Simulation summary

F on C's site next to interstitial N in 4H-SiC (P63mc) was studied in HSE06 (remark: F_C–N_i can rearrange into a lower defect), where its total spin moment for q = +1 equals 1 μ_B.